According to a dielectric-dependent hybrid + SOC, β-Al0.25In0.25Ga1.5O3/β-Al0.5Ga1.5O3 on β-Al0.5Ga1.5O3(010) (remark: this method failed a lab check: barrier for holes) has a hole barrier from the first layer into the second of 0.003 eV.
According to BLYP, F6FeMg (R-3) (remark: doubtful: the average over energy may be far from the value at the Fermi level itself, and can even change the other way) has a density of states within about 0.2 eV of the Fermi level of 1.356 states/eV per atom.
At the r²SCAN level, La3Ta2As2N4 (I4/mmm) shows a mean Bader basin volume (La) of 19.3 Å³, a mean Bader basin volume (Ta) of 13.2 Å³, a mean Bader basin volume (As) of 28.7 Å³ and a mean Bader basin volume (N) of 13.5 Å³.
According to r2SCAN+U, FeMnO2 (C2/m) has a shear modulus of 55 GPa and a Young's modulus of 148 GPa.
At the r2SCAN+rVV10 level, Bi5Ca8Sb (I-4) shows a field gradient Vzz (Sb) of 5.00 ×10²¹ V/m², a field gradient's asymmetry (Sb) of 0.00, a quadrupole coupling size (Sb) of 65.7 MHz and a highest NQR line (Sb) of 19.7 MHz.
According to r2SCAN+U+rVV10, CoCl2·2H2O (C2/m) has a hole mass (along c) of 0.54 m_e.
According to r²SCAN, the (10-11) surface of Ca2GePd3 (R-3m) (outermost layer a half-occupied layer of Pd, subsurface Ca) has an outer atoms move out from slab middle (Pd) of -0.16 Å.
According to r2SCAN+U, Ba2CaFeV2F14 (C2/c) has a nearest neighbours (V–F) of 1.90 Å, a nearest neighbours (Fe–F) of 1.97 Å, a nearest neighbours (Ca–F) of 2.24 Å and a nearest neighbours (Ba–F) of 2.66 Å.